Computed values

Q: What does HSE06 + SOC give for holes in CaS3O10 (P21/c) (remark: The holes are so heavy that they may hop rather than move in bands, which the calculation assumes)?
A: The Seebeck coefficient at room temperature and a carrier concentration of 1e+18 cm⁻³ is 712 μV K⁻¹, the Seebeck coefficient at room temperature and a carrier concentration of 1e+19 cm⁻³ is 513 μV K⁻¹, the Seebeck coefficient at room temperature and a carrier concentration of 1e+20 cm⁻³ is 314 μV K⁻¹ and the Seebeck coefficient at room temperature and a carrier concentration of 1e+21 cm⁻³ is 114 μV K⁻¹.